Crystal; Symmetry; Functional; Remark; Result
lithium magnesium germanide (Li4MgGe); No. 191; r2SCAN meta-GGA; -; "cell volume V 98.16 Å³; number of atoms in the cell 6; volume per atom 16.36 Å³"
yttrium cobalt germanide (YCo2Ge2); No. 69; DFT-LDA; -; unit-cell volume (20 atoms) 299.3 Å³
thallium yttrium oxide (Tl3Y5O12); No. 186; HSE06 hybrid DFT; -; "unit cell volume 593.2 Å³; number of formula units Z 2"
lanthanum manganese silicide (LaMn2Si2); No. 139; r2SCAN meta-GGA; -; "volume of the unit cell 185.2 Å³; number of atoms in the cell 10"
intermetallic NbV; No. 65; MACE-MPA-0 (machine-learned potential); -; "conventional cell volume 63.75 Å³; number of atoms in the cell 4; volume per atom 15.94 Å³"
SmCrO3; Pnma; revTPSS; -; "conventional cell volume 225.4 Å³; number of atoms in the cell 20; volume per atom 11.27 Å³"
intermetallic Ni8Li3Cu; No. 164; HSE06 hybrid DFT; doubtful; "unit cell volume (12 atoms) 137.9 Å³; volume per atom 11.49 Å³"
lanthanum titanium oxide (La4Ti3O12); No. 148; HSEsol; -; unit-cell volume (hexagonal axes, Z = 3) 678.3 Å³
cotunnite-type thorium(IV) sulfide; -; PET-MAD-S 1.6+D3(BJ) (machine-learned potential); -; "conventional cell volume 263.1 Å³; number of atoms in the cell 12; volume per atom 21.92 Å³"
C6H8P2O4; P21/c; vdW-DF3-opt2; -; cell volume V (Z = 2) 457.2 Å³
rubidium magnesium phosphide (RbMgP); No. 129; r2SCAN meta-GGA; -; "volume of the conventional unit cell 160.3 Å³; number of formula units Z 2"
intermetallic Fe3Co2Pt; No. 164; r2SCAN meta-GGA; -; "cell volume V 74.49 Å³; number of formula units Z 1; volume per atom 12.42 Å³"